Computed values

Within r2SCAN meta-GGA, Ca2Rh3PtGe4 [P-4m2] is found to have an absorption of a small sphere in water (400 to 700 nm) of 27 μm²/μm³ and an absorption of a small sphere in water (700 to 1350 nm) of 4.6 μm²/μm³.
Within r2SCAN meta-GGA, cubic Ga<sub>4</sub>As<sub>3</sub>N [P-43m, no. 215] is found to have an absorption of a small sphere in water (400 to 700 nm) of 3.3 μm²/μm³ and an absorption of a small sphere in water (700 to 1350 nm) of 2.1 μm²/μm³.
monoclinic LaCH [C2/m, no. 12] was studied in r2SCAN meta-GGA, where its absorption of a small sphere in water (400 to 700 nm) equals 34 μm²/μm³ and its absorption of a small sphere in water (700 to 1350 nm) equals 11 μm²/μm³.
Within r2SCAN meta-GGA, monoclinic AlZn<sub>2</sub>Cu<sub>8</sub> [C2/m, no. 12] is found to have an absorption of a small sphere in water (400 to 700 nm) of 27 μm²/μm³ and an absorption of a small sphere in water (700 to 1350 nm) of 0.72 μm²/μm³.
monoclinic Sn<sub>4</sub>PdIr<sub>3</sub> [P2/m, no. 10] was studied in r2SCAN meta-GGA, where its absorption of a small sphere in water (400 to 700 nm) equals 19 μm²/μm³ and its absorption of a small sphere in water (700 to 1350 nm) equals 6.8 μm²/μm³.
Within r2SCAN meta-GGA, Sc4Rh2PdSn [R-3m] is found to have an absorption of a small sphere in water (400 to 700 nm) of 19 μm²/μm³ and an absorption of a small sphere in water (700 to 1350 nm) of 8.0 μm²/μm³.
orthorhombic Zn<sub>4</sub>PdLa [Pmma, no. 51] was studied in r2SCAN meta-GGA, where its absorption of a small sphere in water (400 to 700 nm) equals 18 μm²/μm³ and its absorption of a small sphere in water (700 to 1350 nm) equals 5.5 μm²/μm³.
Within r2SCAN meta-GGA, tetragonal InZnSc<sub>2</sub> [P4/mmm, no. 123] is found to have an absorption of a small sphere in water (400 to 700 nm) of 16 μm²/μm³ and an absorption of a small sphere in water (700 to 1350 nm) of 3.9 μm²/μm³.
hexagonal Fe<sub>6</sub>Ge<sub>2</sub>P [P-62m, no. 189] was studied in r2SCAN meta-GGA, where its absorption of a small sphere in water (400 to 700 nm) equals 16 μm²/μm³ and its absorption of a small sphere in water (700 to 1350 nm) equals 3.8 μm²/μm³.
Within r2SCAN meta-GGA, Zn3Ga3Al2 [P-1] is found to have an absorption of a small sphere in water (400 to 700 nm) of 3.8 μm²/μm³ and an absorption of a small sphere in water (700 to 1350 nm) of 1.3 μm²/μm³.
Within r2SCAN meta-GGA, hexagonal Ni<sub>8</sub>LaCaB<sub>2</sub> [P6/mmm, no. 191] is found to have an absorption of a small sphere in water (400 to 700 nm) of 17 μm²/μm³ and an absorption of a small sphere in water (700 to 1350 nm) of 4.5 μm²/μm³.
rhombohedral HfYAs<sub>2</sub> [R-3m, no. 166] was studied in r2SCAN meta-GGA, where its absorption of a small sphere in water (400 to 700 nm) equals 13 μm²/μm³ and its absorption of a small sphere in water (700 to 1350 nm) equals 14 μm²/μm³.
Within r2SCAN meta-GGA, TiNi2B4 [Immm] is found to have an absorption of a small sphere in water (400 to 700 nm) of 15 μm²/μm³ and an absorption of a small sphere in water (700 to 1350 nm) of 3.9 μm²/μm³.
tetragonal Sn<sub>3</sub>Au<sub>4</sub>MgLa<sub>2</sub> [P-4m2, no. 115] was studied in r2SCAN meta-GGA, where its absorption of a small sphere in water (400 to 700 nm) equals 16 μm²/μm³ and its absorption of a small sphere in water (700 to 1350 nm) equals 6.7 μm²/μm³.
Within r2SCAN meta-GGA, monoclinic Ir<sub>3</sub>Rh<sub>3</sub>Ti<sub>2</sub> [Pm, no. 6] is found to have an absorption of a small sphere in water (400 to 700 nm) of 5.9 μm²/μm³ and an absorption of a small sphere in water (700 to 1350 nm) of 3.3 μm²/μm³.
Within r2SCAN meta-GGA, orthorhombic Cu<sub>4</sub>La<sub>3</sub>Si<sub>4</sub> [Immm, no. 71] is found to have an absorption of a small sphere in water (400 to 700 nm) of 16 μm²/μm³ and an absorption of a small sphere in water (700 to 1350 nm) of 7.1 μm²/μm³.
Within r2SCAN meta-GGA, cubic Ni<sub>4</sub>LaSr [F-43m, no. 216] is found to have an absorption of a small sphere in water (400 to 700 nm) of 15 μm²/μm³ and an absorption of a small sphere in water (700 to 1350 nm) of 4.3 μm²/μm³.
Within r2SCAN meta-GGA, La3Ni2Ge3 [Cmcm] is found to have an absorption of a small sphere in water (400 to 700 nm) of 15 μm²/μm³ and an absorption of a small sphere in water (700 to 1350 nm) of 6.2 μm²/μm³.
hexagonal Al<sub>3</sub>CuIr<sub>2</sub>Zr<sub>3</sub> [P-62m, no. 189] was studied in r2SCAN meta-GGA, where its absorption of a small sphere in water (400 to 700 nm) equals 13 μm²/μm³ and its absorption of a small sphere in water (700 to 1350 nm) equals 3.7 μm²/μm³.
Within r2SCAN meta-GGA, tetragonal Zn<sub>3</sub>Au<sub>12</sub>Cu [P4/mmm, no. 123] is found to have an absorption of a small sphere in water (400 to 700 nm) of 26 μm²/μm³ and an absorption of a small sphere in water (700 to 1350 nm) of 1.4 μm²/μm³.
Mg2Ti2Pt3 [R3m] was studied in r2SCAN meta-GGA, where its absorption of a small sphere in water (400 to 700 nm) equals 18 μm²/μm³ and its absorption of a small sphere in water (700 to 1350 nm) equals 3.7 μm²/μm³.
La6Zn5Si [Cmmm] was studied in r2SCAN meta-GGA, where its absorption of a small sphere in water (400 to 700 nm) equals 18 μm²/μm³ and its absorption of a small sphere in water (700 to 1350 nm) equals 4.4 μm²/μm³.
orthorhombic La<sub>6</sub>Ge<sub>2</sub>Si [Immm, no. 71] was studied in r2SCAN meta-GGA, where its absorption of a small sphere in water (400 to 700 nm) equals 16 μm²/μm³ and its absorption of a small sphere in water (700 to 1350 nm) equals 4.7 μm²/μm³.
Within r2SCAN meta-GGA, orthorhombic Hf<sub>3</sub>ScN [Pmn2<sub>1</sub>, no. 31] is found to have an absorption of a small sphere in water (400 to 700 nm) of 17 μm²/μm³ and an absorption of a small sphere in water (700 to 1350 nm) of 5.7 μm²/μm³.